* orthorhombic manganese cobalt phosphide (MnCoP) [Pnma], neutral P vacancy, P-rich: r²SCAN formation energy of the unrelaxed defect 3.96 eV, total magnetic moment change ΔM 4.6 Bohr magnetons
* triclinic Cu4NiSi2S7 [P1], neutral Si vacancy, site 1a at 0.72 0.42 0.14, Si-rich: r²SCAN formation energy of the unrelaxed defect 4.28 eV
* tetragonal TiMn2Pt intermetallic [P4/mmm], neutral Mn vacancy, Mn-rich: r²SCAN formation energy of the unrelaxed defect 2.08 eV, total magnetic moment change ΔM -3.2 Bohr magnetons
* SrSeO4 [P21/c], neutral O vacancy, site 4e at 0.41 0.22 0.12, O-rich: r²SCAN formation energy of the unrelaxed defect 1.79 eV, total magnetic moment change ΔM 0.0 Bohr magnetons
* monoclinic ordered In0.25Ga0.75N [Cm], neutral In vacancy, In-rich: r²SCAN formation energy of the unrelaxed defect 6.18 eV, total magnetic moment change ΔM 3 Bohr magnetons
* cubic calcium hafnium oxide (Ca6HfO8) [Fm-3m], neutral Ca vacancy, Ca-rich: r²SCAN formation energy of the unrelaxed defect 10.44 eV, total magnetic moment change ΔM 2 Bohr magnetons
* monoclinic strontium gallium oxide (Sr4Ga2O7) [P21/c], neutral O vacancy, site 4e at 0.5 0.68 0.67, O-rich: r²SCAN formation energy of the unrelaxed defect 5.07 eV, total magnetic moment change ΔM 0.0 Bohr magnetons
* T′-La2CuO4 [I4/mmm], neutral La vacancy, La-rich: r²SCAN formation energy of the unrelaxed defect 14.80 eV
* hexagonal zirconium indium nitride (Zr2InN) [P63/mmc], neutral Zr vacancy, Zr-rich: r²SCAN formation energy of the unrelaxed defect 3.37 eV, total magnetic moment change ΔM 0.0 Bohr magnetons
* Zn(OH)2 [P212121], neutral O vacancy, site 4a at 0.12 0.62 0.58, O-rich: r²SCAN formation energy of the unrelaxed defect 5.63 eV, total magnetic moment change ΔM 0.0 Bohr magnetons
* hexagonal HfNiAl intermetallic [P-62m], neutral Hf vacancy, Hf-rich: r²SCAN formation energy of the unrelaxed defect 4.06 eV
* benitoite-type BaSi4O9, neutral O vacancy, site 12l at 0.11 0.44 0.11, O-rich: r²SCAN formation energy of the unrelaxed defect 6.60 eV, total magnetic moment change ΔM 0.0 Bohr magnetons
* orthorhombic LaNiSn intermetallic [Pnma], neutral Sn vacancy, Sn-rich: r²SCAN formation energy of the unrelaxed defect 3.15 eV, total magnetic moment change ΔM 0.0 Bohr magnetons
* Pr2Pd2In [P4/mbm], neutral Pr vacancy, Pr-rich: r²SCAN formation energy of the unrelaxed defect 3.48 eV, change in total magnetic moment excluding 4f moments 0.0 Bohr magnetons
* tetragonal barium zirconium oxide (BaZrO3) [I4/mcm], neutral O vacancy, site 4a at 0 0 0.25, O-rich: r²SCAN formation energy of the unrelaxed defect 7.05 eV, total magnetic moment change ΔM 0.0 Bohr magnetons
* orthorhombic strontium yttrium oxide (SrY2O4) [Pnma], neutral Sr vacancy, Sr-rich: r²SCAN formation energy of the unrelaxed defect 10.24 eV
* cubic ordered Ga0.75Al0.25N [P-43m], neutral Al vacancy, Al-rich: r²SCAN formation energy of the unrelaxed defect 10.13 eV, total magnetic moment change ΔM 3 Bohr magnetons
* B2 TiRu, neutral Ti vacancy, Ti-rich: r²SCAN formation energy of the unrelaxed defect 4.39 eV, total magnetic moment change ΔM 0.0 Bohr magnetons
* NH4BPO4F [P213], neutral F vacancy, F-rich: r²SCAN formation energy of the unrelaxed defect 6.46 eV, total magnetic moment change ΔM 1 Bohr magnetons
* tetragonal ordered InAs0.5P0.5 [I-42d], neutral In vacancy, In-rich: r2SCAN+rVV10 (remark: ends as As on In's site beside a vacancy of As) formation energy of the unrelaxed defect 4.60 eV, total magnetic moment change ΔM 0.8 Bohr magnetons
* Ag4(SO4)Te [P213], neutral O vacancy, site 4a at 0.28 0.28 0.28, O-rich: r²SCAN formation energy of the unrelaxed defect 2.77 eV, total magnetic moment change ΔM 0.0 Bohr magnetons
* rhombohedral zirconium niobium oxide (ZrNb3O6) [R-3], neutral Nb vacancy, Nb-rich: r²SCAN formation energy of the unrelaxed defect 6.74 eV, total magnetic moment change ΔM 1 Bohr magnetons
* trigonal barium cadmium phosphide (BaCd2P2) [P-3m1], neutral Cd vacancy, Cd-rich: r2SCAN+rVV10 formation energy of the unrelaxed defect 2.84 eV, total magnetic moment change ΔM 0.0 Bohr magnetons
* tetragonal Ta2Co intermetallic [I4/mcm], neutral Ta vacancy, Ta-rich: r²SCAN formation energy of the unrelaxed defect 4.20 eV